gudmundite (FeSbS)
functional: r2SCAN+rVV10
unit cell volume (Z = 4): 195.2 Å³